When ordered Pt₂Ge₀.₅Si₀.₅ in C2/m is calculated with MACE-MPA-0 (machine-learned potential), the volume of the unit cell is 379.4 Å³ and the number of atoms in the cell is 24. When Rb2Li2ThO4 in C2/m is calculated with MACE-MPA-0 (machine-learned potential), the volume of the unit cell is 301.2 Å³, the number of atoms in the cell is 18 and the volume per atom is 16.73 Å³. We ran r²SCAN+rVV10 on NaBa₂Bi₃ in I4mm and found that its volume of the unit cell (12 atoms) is 429.8 Å³. We ran DFT (r2SCAN) on V₃Zn in Pm3̄n and found that its volume of the unit cell (Z = 2) is 106.0 Å³.